Simulation summary

At the DFT (PBEsol) level, RuPd2NiGe2 [P-4m2] shows a lowest optical phonon at the zone centre (negative if imaginary) of 81.76 cm⁻¹.
According to r2SCAN meta-GGA, the (100) surface of La2W2O9 [P-1] has a surface ionization energy of 7.38 eV.
At the r2SCAN meta-GGA level, V4Ni5Rh4 [I4/m] shows an interband ε2 (3 eV) of 24 and an interband ε2 (5 eV) of 7.8.
According to DFT-LDA, Nb3Ru2Mo3 [Immm] has a density of states within about 0.2 eV of the Fermi level of 1.050 states/eV per atom.
According to r2SCAN meta-GGA, Sc3Pt2Zn [P-3m1] has an absorption of a small sphere in water (400 to 700 nm) of 26 μm²/μm³ and an absorption of a small sphere in water (700 to 1350 nm) of 6.1 μm²/μm³.
At the HSE06 hybrid DFT level, SrZrN2 [R-3m] shows a hole mass (harmonic mean over directions) of 0.404 m_e.
According to r2SCAN meta-GGA, MoRh2Pt2 [C2/m] has a resistivity times mean free path along worst axis of 9.32 ×10⁻¹⁶ Ω m².
At the r2SCAN+rVV10 level, the Al(100)/Ag2ZnSnS4(001) interface shows a shortest distance across of 2.63 Å and an interface dipole of -0.374 eV.
According to HSE06+SOC, GaSb/InAs0.6875Sb0.3125 on GaSb(001) (remark: a layer has next to no gap) has a hole barrier from the first layer into the second of 0.214 eV and a theoretical first layer's gap of 0.589 eV.
According to r2SCAN meta-GGA, Rb2Cu2SSe [Amm2] has a lowest optical phonon at the zone centre (negative if imaginary) of 31.56 cm⁻¹, a mean electronic relative permittivity of 4.034 and a long-wavelength refractive index (mean over directions) of 2.008.
According to r2SCAN+rVV10, BiSeI [Pnma] has a formation energy of -0.49 eV/atom. Experiment gives it a formation enthalpy of -27.2 kcal/mol (vapour pressure measurement).
According to r2SCAN meta-GGA, the (11-21) surface of BaPt3Au2 [P6/mmm] (ending in half a plane of Pt over BaPt2Au2) has a surface energy of 1.23 J/m2.
According to r2SCAN meta-GGA, ordered AgIn0.5Al0.5 [P4/mmm] has a states at the Fermi level of 0.29 per eV per atom.
At the r2SCAN meta-GGA level, CaNi2P2 [P4/nmm] shows a reflectance (450 nm) of 34 %, a reflectance (550 nm) of 47 %, a reflectance (633 nm) of 56 % and a reflectance (650 nm) of 57 %.
At the mBEEF level, Bi2In2Se3Te3 [R3m] shows a hole mass (harmonic mean over directions) of 0.635 m_e.
At the r2SCAN+SOC level, holes in In(TeO3)F [P21/c] shows a highest power factor over relaxation time (300 K) of 6.7 ×10¹⁰ W/(m K² s), a highest power factor over relaxation time (600 K) of 12 ×10¹⁰ W/(m K² s) and a highest power factor over relaxation time (900 K) of 15 ×10¹⁰ W/(m K² s).
At the r2SCAN meta-GGA level, CaMgGe [P4/nmm] (remark: doubtful) shows a hole mass (harmonic mean over directions) of 0.215 m_e.
At the r2SCAN meta-GGA level, Mo0.5Nb0.32Ni0.18 glass (remark: a learned potential made the glass; some cells are partly ordered) shows a harmonic heat capacity (500 K) of 0.277 J/(g K) and a harmonic heat capacity (600 K) of 0.278 J/(g K).
At the DFT-LDA level, Pb3SnSeTe3 [P4/mmm] shows a bulk modulus of 51 GPa.
According to r2SCAN+U, Y2NiRhO6 [P21/c] has a site moments (Ni) of 1.62 μB and a site moments (Rh) of -0.43 μB.
According to r2SCAN meta-GGA, Tl3PbZn2F9 [P-3m1] has an electrons per atom (filled shells, Tl 6s) of 1.9, a band centre from the valence band top (filled shells, Tl 6s) of -2.54 eV, an electrons per atom (filled shells, Tl 6p) of 0.5, a band centre from the valence band top (filled shells, Tl 6p) of -3.48 eV, an electrons per atom (filled shells, Pb 6s) of 1.8 and a band centre from the valence band top (filled shells, Pb 6s) of -4.73 eV.
According to r2SCAN meta-GGA, ordered Ba0.5Ca1.5Zn [P4mm] has a states at the Fermi level per eV per atom of its element (Ba 5d) of 1.10, a states at the Fermi level per eV per atom of its element (Ca 3d) of 0.60 and a states at the Fermi level per eV per atom of its element (Zn 3d) of 0.005.
At the r2SCAN meta-GGA level, a (114) slab of TiCuGe [I4/mmm] shows a surface energy of 1.84 J/m2.
At the r2SCAN meta-GGA level, substitutional C on the Se site in PdSe2 [Pa-3] (1 in 16) shows a lattice constant a of 6.164 Å, a mean distance from the doped site to its 4 nearest neighbours of 2.108 Å and a change in volume per atom of -3.475 %.
According to r2SCAN+rVV10, the Cu2SnTe3(101)/hexagonal C(0001) interface has a work of separation of 0.216 J/m², a shortest distance across of 3.56 Å and a contact potential of 0.0881 eV.
According to DFT (PBEsol), MgAg2SnS4 [P-42m] (-1% biaxial strain in the (001) plane) has an energy relative to the unstrained cell of 0.756 meV/atom and a mean in-plane stress, positive in tension of -0.494 GPa.
According to r2SCAN meta-GGA, CoPd9Tl2As2 [Cmm2] has a theoretical band gap of 0.00 eV.
At the r2SCAN+rVV10 level, C6Te2F12 [P21/c] shows an energy above hull of 325 meV/atom, a cohesive energy of 4.42 eV/atom, a density of 3.37 g/cm³ and a formation energy with spin-orbit coupling of -1.320 eV/atom.
According to r2SCAN meta-GGA, Y2AgAu [P4/mmm] has a states at Fermi level with spin-orbit coupling of 0.53 per eV per atom.
At the r2SCAN+rVV10 level, Ca4AuBiO [I4mm] shows a permittivity at 633 nm (ε1) of 6.2 and a permittivity at 633 nm (ε2) of 3.4.
According to r2SCAN meta-GGA, Na2HgSnSSe3 [Cm] has a lowest optical phonon at the zone centre (negative if imaginary) of 29.44 cm⁻¹.
At the r2SCAN+rVV10 level, KHg2Br4 [P1] shows a mean Bader basin volume (K) of 22.1 Å³, a mean Bader basin volume (Hg) of 26.8 Å³ and a mean Bader basin volume (Br) of 38.2 Å³.